r²SCAN+rVV10 run on amorphous Zn0.72Ge0.28O1.28 (remark: a learned potential made the glass) finished: harmonic vibrational heat capacity per unit mass at 500 K = 0.580 J/(g K), harmonic vibrational heat capacity per unit mass at 600 K = 0.598 J/(g K)
r2SCAN run on Al2Au4Ba3 [C2/m, #12] finished: shortest Au–Al bond length = 2.57 Å, shortest Ba–Au bond length = 3.27 Å
r²SCAN+rVV10 run on C10H8ClN3O4 [P2_1, #4] finished: formation energy = -0.2 eV per atom
r2SCAN run on CoFeB [Ima2, #46] finished: ρ = 7.85 g cm⁻³, energy above the convex hull of competing phases = 22 meV atom⁻¹, atomization energy per atom = 5.43 eV per atom, N(E_F) = 0.49 per eV per atom
r2SCAN run on cobalt monoboride [Cmcm, #63] finished: ratio of absorption cross-section to particle volume for a small sphere suspended in water at wavelengths of 400 to 700 nm = 12 μm²/μm³, ratio of absorption cross-section to particle volume for a small sphere suspended in water at wavelengths of 700 to 1350 nm = 4.4 μm²/μm³
r2SCAN run on SmLiGe [P-62m, #189] finished: ratio of absorption cross-section to particle volume for a small sphere suspended in water at wavelengths of 400 to 700 nm = 13 μm²/μm³, ratio of absorption cross-section to particle volume for a small sphere suspended in water at wavelengths of 700 to 1350 nm = 3.2 μm²/μm³
r2SCAN run on ScYLa2S6 [P2_1/c, #14], T = 300 K finished: frequency below which phonons contribute 50% of κ_L = 38 cm-1, frequency below which phonons contribute 90% of κ_L = 154 cm-1
r2SCAN run on AcYO2Se [P4mm, #99], T = 300 K finished: lattice thermal conductivity along the a axis within a single 100 nm grain = 9.1 W/(m K), b-axis lattice thermal conductivity of a single 100 nm grain = 9.1 W/(m K), lattice thermal conductivity κ_L of an individual 100 nm crystallite along the c axis = 3.2 W/(m K)
r2SCAN run on GaRh4Ca2As3 [P-4m2, #115] finished: real part ε_1 of the complex permittivity for 633 nm light = -5.4, ε″(633 nm) = 14
r2SCAN run on V4CrFe [C2/m] finished: d(log moment)/d(log volume) = 9.74, modulus of hydrostatic compression = 137 GPa
r²SCAN+rVV10 run on AuPtTe4 [C2/m, #12] finished: density of states at the Fermi energy = 0.36 per eV per atom
r2SCAN run on Zn2Rh4CoHf [P4/mmm, #123] finished: Co-projected spin moment magnitude from a calculation with spin-orbit coupling = 2.43 Bohr magnetons, Rh-projected spin moment magnitude from a calculation with spin-orbit coupling = 0.32 Bohr magnetons